Calculated properties

Q: What does r2SCAN+rVV10 with HSE06 band edges give for LiO (11-20) [P63/mmc] deposited on Si (110) [Fd-3m]?
A: The valence band lineup (LiO measured from Si) is -3.34 eV and the conduction band lineup (LiO measured from Si) is -0.10 eV.